Computed values

r²SCAN predicts that Ba3Lu4O9 (R32) has a Pugh ratio (K/G) of 2.02, a speed of sound (longitudinal) of 4.92 km s⁻¹, a shear-wave speed c$_{s}$ of 2.69 km s⁻¹, an average sound velocity of 3.00 km s⁻¹, a Debye temperature T$_{D}$ of 353 K and an amorphous limit of the lattice thermal conductivity of 0.90 W m⁻¹ K⁻¹.
r²SCAN gives HoAu (Cmcm) (remark: metallic, and in good metals electrons carry most of the heat) a Pugh ratio (K/G) of 5.44, a speed of sound (longitudinal) of 3.01 km s⁻¹, a shear-wave speed c$_{s}$ of 1.16 km s⁻¹, an average sound velocity of 1.31 km s⁻¹, a Debye temperature T$_{D}$ of 137 K and an amorphous limit of the lattice thermal conductivity of 0.36 W m⁻¹ K⁻¹.